Calculated properties

Calculations on orthorhombic Cs₂Pb₂I₃Cl₂Br (Amm2, #38) with DFT-LDA (remark: doubtful: it includes the strain energy of another functional's geometry) yield a ΔH_mix relative to Cs₂Pb₂Cl₅Br (Amm2) and Cs₂Pb₂I₅Br (Amm2) of 7.200 meV per atom.